Simulation summary

| formula | symmetry | method | result |
|---|---|---|---|
| hexagonal MoMnGaC | P-6m2 | DFT (r2SCAN) | avg. Bader charge (Mo) 0.83 e; avg. Bader charge (Mn) 0.85 e; avg. Bader charge (Ga) -0.25 e; avg. Bader charge (C) -1.43 e |
| C9H13NO6S | P21 | r2SCAN+rVV10 | avg. Bader charge (C) 0.19 e; avg. Bader charge (H) 0.31 e; avg. Bader charge (O) -1.32 e; avg. Bader charge (N) -1.15 e; avg. Bader charge (S) 3.37 e |
| hexagonal Sc2Ni3Ru | P63/mmc | DFT (r2SCAN) | avg. Bader charge (Sc) 1.52 e; avg. Bader charge (Ni) -0.64 e; avg. Bader charge (Ru) -1.11 e |
| Ag3(AsO4)2 | P-1 | DFT (r2SCAN) | avg. Bader charge (Ag) 1.08 e; avg. Bader charge (As) 2.77 e; avg. Bader charge (O) -1.10 e |
| orthorhombic MgZn2Al3 | Immm | DFT (r2SCAN) | avg. Bader charge (Mg) 1.59 e; avg. Bader charge (Zn) -1.56 e; avg. Bader charge (Al) 0.51 e |
| Cs2Nb3O5Cl7 | C2/c | r2SCAN+rVV10 | avg. Bader charge (Cs) 0.88 e; avg. Bader charge (Nb) 2.74 e; avg. Bader charge (O) -1.10 e; avg. Bader charge (Cl) -0.65 e |
| tetragonal Sr2AgSn | P4/mmm | DFT (r2SCAN) | avg. Bader charge (Sr) 1.32 e; avg. Bader charge (Ag) -1.04 e; avg. Bader charge (Sn) -1.60 e |
| hexagonal SrRh6SiBi3 | P-6m2 | DFT (r2SCAN) | avg. Bader charge (Sr) 1.34 e; avg. Bader charge (Rh) -0.43 e; avg. Bader charge (Si) 0.89 e; avg. Bader charge (Bi) 0.13 e |
| monoclinic Ni2Cu5Zn2 | Cm | DFT (r2SCAN) | avg. Bader charge (Ni) -0.15 e; avg. Bader charge (Cu) -0.04 e; avg. Bader charge (Zn) 0.26 e |
| monoclinic In6I5Cl | C2/m | r2SCAN+rVV10 | avg. Bader charge (In) 0.64 e; avg. Bader charge (I) -0.61 e; avg. Bader charge (Cl) -0.78 e |
| triclinic C18H16N2O4 | P-1 | r2SCAN+rVV10 | avg. Bader charge (C) 0.29 e; avg. Bader charge (H) 0.16 e; avg. Bader charge (O) -1.25 e; avg. Bader charge (N) -1.34 e |
| BaNiPdAs2 | I-4m2 | DFT (r2SCAN) | avg. Bader charge (Ba) 1.33 e; avg. Bader charge (Ni) 0.08 e; avg. Bader charge (Pd) -0.32 e; avg. Bader charge (As) -0.55 e |
| monoclinic Y6Bi5Te | C2/m | r2SCAN+rVV10 | avg. Bader charge (Y) 1.70 e; avg. Bader charge (Bi) -1.75 e; avg. Bader charge (Te) -1.48 e |
| GaTa2V2Se8 | Imm2 | DFT (r2SCAN) | avg. Bader charge (Ga) 1.07 e; avg. Bader charge (Ta) 1.71 e; avg. Bader charge (V) 1.30 e; avg. Bader charge (Se) -0.89 e |
| Co2AsP | Pmn21 | DFT (r2SCAN) | avg. Bader charge (Co) 0.22 e; avg. Bader charge (As) -0.14 e; avg. Bader charge (P) -0.30 e |
| cubic MnRuRhSi | F-43m | DFT (r2SCAN) | avg. Bader charge (Mn) 0.86 e; avg. Bader charge (Ru) -0.64 e; avg. Bader charge (Rh) -0.75 e; avg. Bader charge (Si) 0.53 e |
| YRhIn4Ga | P4/mmm | DFT (r2SCAN) | avg. Bader charge (Y) 1.49 e; avg. Bader charge (Rh) -1.00 e; avg. Bader charge (In) 0.04 e; avg. Bader charge (Ga) -0.64 e |
| orthorhombic Ba2NiSb2 | Ibam | r2SCAN+rVV10 | avg. Bader charge (Ba) 1.24 e; avg. Bader charge (Ni) -0.23 e; avg. Bader charge (Sb) -1.12 e |
| orthorhombic Ni4PtGa3 | Pmma | DFT (r2SCAN) | avg. Bader charge (Ni) -0.10 e; avg. Bader charge (Pt) -0.85 e; avg. Bader charge (Ga) 0.42 e |
| triclinic FeTa2F12 | P-1 | r2SCAN+U+rVV10 | avg. Bader charge (Fe) 1.66 e; avg. Bader charge (Ta) 3.28 e; avg. Bader charge (F) -0.69 e |
| hexagonal Zr3CoAl3Sn2 | P-62m | DFT (r2SCAN) | avg. Bader charge (Zr) 1.31 e; avg. Bader charge (Co) -2.99 e; avg. Bader charge (Al) 1.00 e; avg. Bader charge (Sn) -1.97 e |
| n = 2 Ruddlesden–Popper Sr3Ti2O7 | - | DFT (r2SCAN) | avg. Bader charge (Sr) 1.61 e; avg. Bader charge (Ti) 2.33 e; avg. Bader charge (O) -1.35 e |
| monoclinic Rb2K3NaF6 | C2/m | DFT (r2SCAN) | avg. Bader charge (Rb) 0.88 e; avg. Bader charge (K) 0.87 e; avg. Bader charge (Na) 0.91 e; avg. Bader charge (F) -0.88 e |
| rhombohedral K4RaU3O12 | R-3m | DFT (r2SCAN) | avg. Bader charge (K) 0.87 e; avg. Bader charge (Ra) 1.66 e; avg. Bader charge (U) 2.97 e; avg. Bader charge (O) -1.17 e |